Computed values

Q: What does r²SCAN+rVV10 give for Li3USn2Te6 [C2/m]?
A: The sizes of spin moments (with spin-orbit coupling, U) is 1.66 μB.

Q: What does r²SCAN+rVV10 give for Na₃TlCe₂Se₆ [C2/m]?
A: The sizes of spin moments (with spin-orbit coupling, Ce) is 0.79 μB.

Q: What does r²SCAN+U give for TlCaCrF₆ [Imma]?
A: The sizes of spin moments (with spin-orbit coupling, Cr) is 2.39 μB and the net spin moment (with spin-orbit coupling) is 3.00 μB per formula unit.

Task: estimate the r2SCAN result for CrAu₁₂Zn₃ [P4/mmm].
Answer: sizes of spin moments (with spin-orbit coupling, Cr) 3.88 μB and net spin moment (with spin-orbit coupling) 4.61 μB per formula unit

Q: What does r2SCAN give for MnCo₂Pt₈ [C2/m]?
A: The sizes of spin moments (with spin-orbit coupling, Mn) is 4.04 μB, the sizes of spin moments (with spin-orbit coupling, Co) is 2.26 μB, the sizes of spin moments (with spin-orbit coupling, Pt) is 0.26 μB and the net spin moment (with spin-orbit coupling) is 10.43 μB per formula unit.

Q: What does r2SCAN give for ZrTiBi [I4/mmm]?
A: The sizes of spin moments (with spin-orbit coupling, Ti) is 0.86 μB.

Task: estimate the r2SCAN result for V₂CoPt [P4/mmm].
Answer: sizes of spin moments (with spin-orbit coupling, V) 0.66 μB and sizes of spin moments (with spin-orbit coupling, Co) 1.33 μB

Q: What does r²SCAN+rVV10 give for CsZnUS₃ [Cmcm]?
A: The sizes of spin moments (with spin-orbit coupling, U) is 2.46 μB and the net spin moment (with spin-orbit coupling) is 2.88 μB per formula unit.